formula; symmetry; system; functional; remark; result; lab value
C2Pd2V3; No. 166; -; r²SCAN; -; "density 8.03 g/cm³; energy above competing phases 39 meV/atom; cohesive energy 5.81 eV/atom; states at Fermi level 0.79 per eV per atom"; -
YScO3(100)/Cu2GeSe3(010) interface; -; -; r2SCAN+rVV10; -; "work of separation 1.16 J/m²; shortest distance across 1.84 Å; interface dipole -1.51 eV"; -
Ba2BiMgS5; No. 36; -; r2SCAN+rVV10; -; "nearest neighbours (Mg–S) 2.37 Å; nearest neighbours (Bi–S) 2.64 Å; nearest neighbours (Ba–S) 3.08 Å"; -
diamond cubic silicon; -; carbon–sulfur complex (C_i–S_Si); r²SCAN; S_Si–C_i can rearrange into a lower defect; binding energy (positive if they attract) (S_Si(+1) + C_i(0) → S_Si–C_i(+1)) 1.85 eV; -
Ca4FeO5; No. 12; -; r2SCAN+U; -; "elastic constant (C11) 244 GPa; elastic constant (C12) 66.7 GPa; elastic constant (C13) 77.2 GPa; elastic constant (C22) 232 GPa; elastic constant (C23) 61.8 GPa; elastic constant (C33) 222 GPa"; -
In(SeO3)(OH); P-1; (011) surface, ending in SeO (out of SeO2) over O, O (out of SeO2) and InO, from the bulk band edges; r²SCAN; -; surface ionization energy 7.23 eV; -
Mg2NbO6Sc; No. 146; -; r²SCAN; -; "hole Frohlich coupling 3.57; hole polaron binding 324 meV; hole polaron mass 5.0 m_e; mean longitudinal polar phonon 86 meV"; -
AgAuTe2Tl2; No. 187; -; r2SCAN+rVV10; -; states at Fermi level with spin-orbit coupling 0.004 per eV per atom; -
Ta2GaC(0001)/Ag2BaS2(10-11) interface; -; -; r2SCAN+rVV10; this method failed a lab check: work of separation; work of separation 1.90 J/m²; -
Au2GeTe3; No. 44; -; PET-OMat-S (machine-learned potential); without LO-TO splitting; highest zone-center phonon 187 cm⁻¹; -
CCo2GeY; No. 63; -; r²SCAN; -; "field gradient Vzz (Ge) 5.48 ×10²¹ V/m²; field gradient's asymmetry (Ge) 0.24; quadrupole coupling size (Ge) 26.0 MHz; highest NQR line (Ge) 4.31 MHz; field gradient Vzz (C) -2.99 ×10²¹ V/m²; field gradient's asymmetry (C) 0.50"; -
Cr8InTa3; No. 156; -; r²SCAN; -; "electrons per atom (filled shells, Ta 5d) 3.9; band centre from the Fermi level (filled shells, Ta 5d) -2.28 eV; electrons per atom (filled shells, Cr 3d) 5.2; band centre from the Fermi level (filled shells, Cr 3d) -1.93 eV; electrons per atom (filled shells, In 5s) 1.0; band centre from the Fermi level (filled shells, In 5s) -7.04 eV"; -
epsilon-bismuth oxide; No. 56; +2% [100] uniaxial strain, lateral dimensions fixed; GW (G0W0 from r2SCAN); -; calculated band gap 3.25 eV; Bi2O3 (phase not stated): band gap = 2.8 eV (n-type)
AsCa4OP; No. 107; oxygen vacancy, in the growth regime where the defect forms most readily; r2SCAN with HSE06 band edges; further charges may be stable; formation energy with Fermi level in mid gap 0.11 eV; -
S4Y6Zn; No. 63; -; r²SCAN; -; "unscreened plasma energy of free electrons 2.60 eV; least unscreened plasma energy over polarisations 2.20 eV; lowest plasmon 15.04 eV; plasmonic quality −ε1/ε2 at 633 nm 0.64; sunlight absorbed by an opaque piece 45 %; daylight through a 10 nm film 50 %"; -
DyGeNi; No. 62; -; r²SCAN; -; "quadrupole coupling size (Ge) 30.9 MHz; highest NQR line (Ge) 5.12 MHz"; -